DFT results

At the optB88-vdW level, ordered Sr0.25Ca0.75F2 [No. 221] (remark: doubtful: it includes the strain energy of another functional's geometry) shows a ΔH_mix relative to CaF2 (Fm-3m) and SrF2 (Fm-3m) of 14.09 meV per atom.